First-principles data

## CaPtF₆ (calcium hexafluoroplatinate(IV)) [R-3]
r2SCAN+rVV10 results
compression modulus: 31 GPa

## Sn₆O [P-31m]
GFN1-xTB (tight binding) results
compression modulus: 185 GPa

## IrS2 [Pnma]
r2SCAN meta-GGA results
compression modulus: 138 GPa

## Ag₃TaTe₂Se₂ [Cmm2]
r2SCAN+rVV10 results
compression modulus: 24 GPa